With r2SCAN, we obtain for Li₂BaBi₂ (space group I4/mmm, #139) a total spin moment of 0.00 μB per formula unit.

Calculations on IrCo₅Ni (space group Cmmm, #65) with r2SCAN (remark: another spin order may be lower) yield a total spin moment of 10.65 μB per formula unit.

Calculations on Pd₇Ni (space group Fm-3m, #225) with r2SCAN+rVV10 yield a total spin moment of 3.94 μB per formula unit.

With r2SCAN+rVV10, we obtain for SrPt2As2 (space group P21/c) a total spin moment of 0.00 μB per formula unit.

With r2SCAN, we obtain for Ni2Cu5Zn4 (space group C2/m) a total spin moment of 0.00 μB per formula unit.

With r2SCAN+rVV10, we obtain for Ca3O(OH)4 (space group P-3m1) a total spin moment of 0.00 μB per formula unit.

With HSE06, we obtain for cadmium tetraphosphide (space group P2₁/c, #14) a total spin moment of 0.00 μB per formula unit.

With r2SCAN+rVV10, we obtain for Rh₄SbAs₃ (space group Pm, #6) a total spin moment of 0.00 μB per formula unit.

Calculations on CoPd₅ (space group Cmmm, #65) with r2SCAN yield a total spin moment of 3.98 μB per formula unit.

With r2SCAN, we obtain for CaBePF (space group P4/nmm, #129) a total spin moment of 0.00 μB per formula unit.

Calculations on HoTl (space group Pm-3m, #221) with r2SCAN (remark: 4f moments left out) yield a total spin moment of 0.00 μB per formula unit.

With r2SCAN+rVV10, we obtain for Sn₂SI₂ (space group C2/m, #12) a total spin moment of 0.00 μB per formula unit.